r2SCAN+rVV10 predicts that monoclinic C2H7N3S (P21/c) has an energy above the ground-state hull of 158 meV/atom, an energy of cohesion of 3.92 eV/atom and a theoretical density of 1.50 g/cm3.
r²SCAN gives orthorhombic Ag2RbF3 (Pmmn) an energy above the ground-state hull of 33 meV/atom, an energy of cohesion of 3.24 eV/atom and a theoretical density of 5.76 g/cm3.
r2SCAN+rVV10 gives triclinic C9H8N2O7S (P-1) an energy above the ground-state hull of 309 meV/atom, an energy of cohesion of 4.90 eV/atom and a theoretical density of 1.90 g/cm3.
r2SCAN+U predicts that triclinic Mn3F10 (P-1) has an energy above the ground-state hull of 89 meV/atom and a theoretical density of 3.06 g/cm3.